Computed values

| compound | space group | theory | remark | result |
|---|---|---|---|---|
| GaNiFrF6 | Imma | r2SCAN+U | - | net moment 0.00 μB per formula unit |
| In14MnMgLiAs16 | C2 | r2SCAN | - | magnetic moment per formula unit 4.08 μB |
| Ba2Mg4Cd13 | R3m | r2SCAN | - | total magnetic moment 0.00 μB/formula unit |
| Cu5Rb3Se5 | P4/nmm | r2SCAN+rVV10 | - | net magnetic moment 0.00 μB per formula unit |
| Ca2CuP2O8 | C2/m | r2SCAN+U | - | magnetic moment 0.00 μB/formula unit |
| Rh2Si | Pnma | r2SCAN-L | - | total magnetic moment per formula unit 0.00 μB |
| B19 AuTi | Pmma | PBEsol | other calculations of this phase find no net moment | magnetic moment 0.52 μB/formula unit |
| WFe4 | I4/mmm | LDA | another spin order may be lower | magnetic moment 8.22 μB per formula unit |
| GaHo2Si | P21/m | PBEsol | 4f moments left out | magnetic moment 0.00 μB per formula unit |
| Ca2LiNF2 | Immm | r2SCAN | - | magnetic moment per formula unit 0.00 μB |
| MnLi2F5 | C2/m | r2SCAN+U | - | magnetic moment 0.00 μB/formula unit |
| TiCoLa2S5 | Pnma | r2SCAN+rVV10 | - | magnetic moment per formula unit 0.00 μB |
| Sc4ReRu6As6 | Im-3m | r2SCAN | - | net moment per formula unit 0.00 μB |
| Ni2FeGe | F-43m | r2SCAN | - | magnetic moment 3.18 μB/formula unit |
| Ga2AgCo4Fe | P4/mmm | PBEsol | another spin order may be lower | net moment per formula unit 6.06 μB |
| FeCo2Te4 | C2/m | HSE06 | another spin order may be lower | magnetic moment 2.67 μB/formula unit |
| Y5Ni2Bi | I4/mcm | r2SCAN | - | magnetic moment 0.00 μB/formula unit |
| Pt3Rb2Se4 | Fmmm | HSE06 | - | total spin moment 0.00 μB per formula unit |
| Zn4NiMnGa2 | P4/mmm | HSE06 | not the ground state | total magnetic moment 4.55 μB/formula unit |
| WTeO6 | Pn-3 | r2SCAN+U+rVV10 | - | magnetic moment 0.00 μB per formula unit |
| Sr2ZrTiO6 | P21/c | r2SCAN | - | net moment 0.00 μB per formula unit |
| MnMgS2 | Pnnm | r2SCAN+rVV10 | - | magnetic moment 0.00 μB per formula unit |
| Hf7ZrO16 | P-1 | r2SCAN | - | magnetic moment per formula unit 0.00 μB |
| Ga2CaP2 | P63/mmc | HSE06 | - | total spin moment per formula unit 0.00 μB |